Within optB86b-vdW, tetragonal SrHF (strontium hydride fluoride) (P4/nmm) is found to have a cell volume V of 98.46 Å³, a number of formula units Z of 2 and a volume per atom of 16.41 Å³. Within PBEsol, orthorhombic TlAlPAs (Pmm2) is found to have a cell volume V (8 atoms) of 198.9 Å³. Within PBEsol, monoclinic PdNiGeSi (P21/m) is found to have a cell volume V (Z = 2) of 111.1 Å³ and a volume per atom of 13.89 Å³. Within HSE06, orthorhombic MgAlF5 (Immm) is found to have a cell volume V (14 atoms) of 159.7 Å³. Tb3Fe5O12 (Ia-3d) was studied in revPBE, where its cell volume V (160 atoms) equals 1974 Å³. Within r²SCAN, monoclinic NiCo3Te8 (P2/m) is found to have a cell volume V (Z = 1) of 271.4 Å³ and a volume per atom of 22.62 Å³. Within r²SCAN, orthorhombic PbBi2Ta2O9 (Fmm2) is found to have a cell volume V (56 atoms) of 790.2 Å³ and a volume per atom of 14.11 Å³. KVO2 (C2/m) was studied in r²SCAN+U, where its cell volume V (8 atoms) equals 98.96 Å³. Within r²SCAN, triclinic Y4Al3GaO12 (P-1) is found to have a cell volume V of 207.7 Å³, a number of formula units Z of 1 and a volume per atom of 10.39 Å³. Within PBE, Dy3NiAl3Si2 (P-62m) is found to have a cell volume V (Z = 1) of 169.8 Å³ and a volume per atom of 18.87 Å³. Within rVV10, orthorhombic ZrGeSSe3 (Cmc21) is found to have a cell volume V of 596.0 Å³, a number of formula units Z of 4 and a volume per atom of 24.83 Å³. Ba2ScC4 (I4/mmm) was studied in SevenNet-l3i5 (machine-learned potential), where its cell volume V equals 291.2 Å³, its number of atoms in the cell equals 14 and its volume per atom equals 20.80 Å³. Within PBEsol, trigonal V6PN2 (P-31m) is found to have a cell volume V of 104.6 Å³ and a number of formula units Z of 1. Within PET-MAD-S 1.6 (machine-learned potential), orthorhombic KPbBr3 (potassium lead tribromide) (Amm2) is found to have a cell volume V (20 atoms) of 773.6 Å³. Within PBEsol, monoclinic ordered Ba1.5Sr0.5BeAs2 (Cm) is found to have a cell volume V of 567.8 Å³ and a number of atoms in the cell of 20. 2H-germanium carbide was studied in r²SCAN, where its cell volume V (Z = 2) equals 47.61 Å³.